Task: estimate the PET-MAD-S 1.6 (machine-learned potential) result for Ca3Hf3Sb2P4 [P-1].
Answer: volume of the conventional unit cell 277.0 Å³, number of atoms in the cell 12 and volume per atom 23.08 Å³

Task: estimate the PET-OMat-S (machine-learned potential) result for PdFe2 [P-3m1].
Answer: cell volume (Z = 1) 39.99 Å³

Task: estimate the r2SCAN+rVV10 result for Ba5B3N6 [Im-3m].
Answer: volume of the conventional unit cell 533.4 Å³, number of atoms in the cell 28 and volume per atom 19.05 Å³

Q: What does DFT-PBEsol give for Ni2CuSn [Ama2]?
A: The cell volume V is 205.2 Å³, the number of atoms in the cell is 16 and the volume per atom is 12.82 Å³.

Task: estimate the DFT-r2SCAN result for ThFe5 [P6/mmm].
Answer: unit cell volume (Z = 1) 91.56 Å³ and volume per atom 15.26 Å³

Q: What does MACE-MPA-0 (machine-learned potential) give for FeCoNi2B4 [Cm]?
A: The cell volume V (Z = 4) is 252.2 Å³.

Task: estimate the DFT (LDA) result for Mo4C3 [C2/m].
Answer: unit cell volume (14 atoms) 150.6 Å³

Q: What does DFT-r2SCAN give for MgHf2Zn [P4mm]?
A: The unit cell volume is 79.82 Å³ and the number of formula units Z is 1.

Q: What does GFN1-xTB (tight binding) give for GeBi2Te4 [R-3m]?
A: The unit cell volume (hexagonal axes) is 591.8 Å³ and the number of formula units Z is 3.

Q: What does DFT-PBEsol give for SiGe [P63/mmc]?
A: The volume of the unit cell is 71.19 Å³ and the number of formula units Z is 2.

Task: estimate the PET-OMat-S (machine-learned potential) result for Hf2WSiO8 [I-4m2].
Answer: unit-cell volume (Z = 2) 292.1 Å³ and volume per atom 12.17 Å³

Task: estimate the DFT-r2SCAN result for K2Ir3O9 [I23].
Answer: volume of the conventional unit cell (56 atoms) 828.2 Å³

Q: What does rigid-ion Morse (force field) give for Ba6TiO8 [Fm-3m]?
A: The conventional cell volume (Z = 4) is 1231 Å³.

Q: What does DFT (LDA) give for YSc2GaN4 [C2/m]?
A: The unit-cell volume (16 atoms) is 182.5 Å³ and the volume per atom is 11.41 Å³.

Task: estimate the r2SCAN+rVV10 result for TlPO3 [P-421c].
Answer: conventional cell volume 621.2 Å³ and number of atoms in the cell 40

Q: What does DFT-HSE06 give for vacancy-ordered double perovskite Cs2ZrBr6 [Fm-3m]?
A: The cell volume V (Z = 4) is 1383 Å³ and the volume per atom is 38.43 Å³.

Task: estimate the MACE-MPA-0 (machine-learned potential) result for Hg2PF [R3m].
Answer: unit cell volume (hexagonal axes) 296.6 Å³, number of atoms in the cell 12 and volume per atom 24.71 Å³

Task: estimate the DFT-PBEsol result for HgCu [R-3m].
Answer: conventional cell volume (hexagonal axes) 94.35 Å³ and number of formula units Z 3

Task: estimate the MACE-MPA-0 (machine-learned potential) result for RbHg2ScTe4 [I222].
Answer: cell volume V (Z = 2) 686.5 Å³

Task: estimate the PET-OMat-S (machine-learned potential) result for Al3BN2P2 [Cm].
Answer: unit cell volume (16 atoms) 213.0 Å³

Q: What does r2SCAN+rVV10 give for Rb2TaCl4F2 [C2/m]?
A: The volume of the conventional unit cell (18 atoms) is 453.6 Å³.

Task: estimate the HSE12s result for ordered Zn0.25Cd0.5Hg0.25S0.75Se0.25 [Pm].
Answer: unit cell volume (8 atoms) 199.2 Å³

Task: estimate the SevenNet-l3i5 (machine-learned potential) result for AgCuF6 [R-3] (remark: doubtful: it relaxed to a cell whose proportions differ from the given one's by over 8%).
Answer: cell volume V (hexagonal axes, Z = 3) 365.9 Å³

Task: estimate the DFT-HSE06 result for LiAlSiGeO6 [P2].
Answer: unit cell volume (10 atoms) 138.4 Å³